First-principles data

Sr2TmTaO6 (P21/c), at 300 K
functional: r²SCAN
intragranular κ_lat along the a axis (grain size 100 nm): 2.6 W/m·K
κ_L ∥ b (within one 100 nm grain): 2.5 W/m·K
single-grain lattice thermal conductivity κ_l (c axis, 100 nm grain): 2.6 W/m·K

AgScP2S6 (P-31c)
functional: r²SCAN+rVV10
valence-band hole effective mass within the ab plane: 3.2 mₑ
m_h* (∥ c): 3.7 mₑ

CuRh9V2 (No. 123)
functional: r²SCAN
average V Bader charge: 1.31 e
average Rh Bader charge: -0.32 e
average Cu Bader charge: 0.22 e

Au4InSc3 (No. 123)
functional: r²SCAN
volume-normalised absorption cross-section of a small spherical particle in water over 400–700 nm: 21 μm²/μm³
volume-normalised absorption cross-section of a small spherical particle in water over 700–1350 nm: 7.2 μm²/μm³

Al4AsTe3 (No. 139)
functional: SevenNet-0 (machine-learned potential)
C44: 14.76 GPa
Hill-averaged Poisson ratio: 0.218
polycrystalline longitudinal elastic wave velocity v_l: 3.463 km/s
speed of sound (shear waves, polycrystal): 2.080 km/s
Debye temperature Θ_D from the average sound velocity: 237.8 K

CuGe2Pr (No. 63)
functional: r²SCAN
elastic stiffness C11: 131 GPa
elastic stiffness C12: 61.8 GPa
elastic stiffness C13: 61.7 GPa
elastic stiffness C22: 173 GPa
elastic stiffness C23: 78.9 GPa
elastic stiffness C33: 132 GPa

Ca3AgAl3Si2 (P-62m)
functional: r²SCAN
optical reflectivity R at 450 nm: 55 %
optical reflectivity R at 550 nm: 60 %
optical reflectivity R at 633 nm: 57 %
optical reflectivity R at 650 nm: 55 %

GaS2V (No. 166)
functional: PBEsol
mean density of states in a window of roughly ±0.2 eV centred on E_F: 0.449 states/eV per atom
Fermi velocity averaged over the Fermi surface: 4.764 10⁵ m/s